Simulation summary

compound  symmetry  system  theory  remark  result
monoclinic zirconium(IV) oxide  P21/c  complex formed by a C dopant on an O site and a missing O atom  r²SCAN  C_O–v_O(+8) is lower with its parts further apart; the host may rearrange around C_O–v_O(+8); C_O–v_O(+8) may not be converged  metastable transition level above valence band (+8/+7) 2.05 eV
monoclinic hafnium(IV) oxide  -  complex formed by a Ba dopant on a Hf site and a Ti dopant on a Hf site  r²SCAN  the host may rearrange around Ba_Hf–Ti_Hf(0)  metastable transition level above valence band (0/-1) 0.92 eV
hafnon (hafnium(IV) silicate)  -  complex formed by Si on the Hf site and H at an interstitial site  r²SCAN  some electrons of Si_Hf–H_i(-3) may be the host's own  metastable transition level above valence band (-2/-3) 5.53 eV
bixbyite diindium trioxide  -  complex formed by a N dopant on an O site and H at an interstitial site  HSE06  N_O–H_i(+6) is lower with its parts further apart; N_O–H_i(+6) may not be converged; the host may rearrange around N_O–H_i(+6)  metastable transition level above valence band (+6/+5) 0.29 eV; metastable transition level below conduction band (+6/+5) 2.31 eV
hafnium zirconate  Pc  complex formed by an Al dopant on a Zr site and a La dopant on a Zr site, an ordered alloy  HSE06  -  metastable transition level above valence band (-1/-2) 1.29 eV; metastable transition level below conduction band (-1/-2) 4.29 eV